{"compound": "paraelectric lithium niobate", "method": "DFT-PBE", "volume of the conventional unit cell (hexagonal axes) [Å³]": 328.6, "number of formula units Z": 6}
{"compound": "SrNiSe₃", "space_group": "P6₃mc", "method": "AM05", "remark": "doubtful", "volume of the unit cell (10 atoms) [Å³]": 218.1}